Computed values

Task: estimate the PET-OMat-S (machine-learned potential) result for rhombohedral AlGaN2 in R-3m, No. 166 ((11-20) biaxial strain, ε_∥ = +2%, ε_⊥ = 0).
Answer: elastic strain energy 12.31 meV per atom and mean in-plane normal stress in the tension-positive convention 10.57 GPa

Q: What does DFT (LDA) give for cubic Mg3NF3 in Pm-3m, No. 221 (+1.2% isotropic strain within the (111) plane)?
A: The elastic strain energy is 2.353 meV per atom and the mean in-plane normal stress in the tension-positive convention is 3.209 GPa.